[HSE03] Pd5Ge7 (space group #107): conventional cell volume = 416.1 Å³, number of atoms in the cell = 24